DFT-r2SCAN predicts that Ba3SrIr2O9 (P-3m1) has a calculated whole band gap of the insulating spin of 2.40 eV.
r²SCAN+U predicts that Ni(O2)F (C222_1) has a calculated whole band gap of the insulating spin of 2.93 eV.
DFT-r2SCAN predicts that SrPdAsO6 (P312) has a calculated whole band gap of the insulating spin of 2.26 eV.
DFT-r2SCAN predicts that Li3ScU2Se6 (C2/m) has a calculated whole band gap of the insulating spin of 2.36 eV.
r²SCAN+U predicts that NaPu4Cl10 (I4/m) has a calculated whole band gap of the insulating spin of 5.91 eV.
DFT-r2SCAN predicts that K2PdPuO6 (I4/mmm) has a calculated whole band gap of the insulating spin of 1.05 eV.
DFT-r2SCAN gives Sr2MgRuO6 (Fm-3m) a calculated whole band gap of the insulating spin of 0.96 eV.
DFT-r2SCAN predicts that Ba2Cu2RhO6 (R-3m) has a calculated whole band gap of the insulating spin of 1.40 eV.
r²SCAN+rVV10 predicts that Cs2LiCu2Br6 (C2/m) has a calculated whole band gap of the insulating spin of 3.32 eV.
DFT-r2SCAN predicts that K4IO6 (R-3c) has a calculated whole band gap of the insulating spin of 3.37 eV.
r²SCAN+U predicts that BaScCr2O8 (P-3m1) has a calculated whole band gap of the insulating spin of 3.14 eV.